DFT results

Task: estimate the DFT (LDA) result for Si₄C₃Ge (P6₃mc, #186).
Answer: volume of the unit cell 199.9 Å³, number of formula units Z 2 and volume per atom 12.50 Å³

Q: What does DFT-r2SCAN give for Sr₅PtCd₂ (Fmmm, #69)?
A: The volume of the conventional unit cell (Z = 8) is 2312 Å³.

Q: What does vdW-DF3-opt2 give for zircon-type YCrO₄?
A: The volume of the conventional unit cell is 315.8 Å³ and the number of atoms in the cell is 24.

Task: estimate the N12 result for InAuCu₂Sn₈ (I4/mmm, #139).
Answer: cell volume V (24 atoms) 590.4 Å³ and volume per atom 24.60 Å³

Q: What does DFT-r2SCAN give for Ba₃La₂Ge₄ (P2₁/c, #14)?
A: The cell volume (Z = 2) is 584.8 Å³.

Q: What does optB88-vdW give for PbB₂C₂ (I4/mcm, #140)?
A: The unit cell volume (20 atoms) is 248.3 Å³.

Task: estimate the DFT-HSE06 result for Au₂ZnSiS₂Te₂ (C2, #5).
Answer: volume of the unit cell 429.8 Å³ and number of formula units Z 2

Task: estimate the DFT-r2SCAN result for Si₁₇C₁₈ (Cm, #8).
Answer: unit cell volume 1428 Å³ and number of formula units Z 4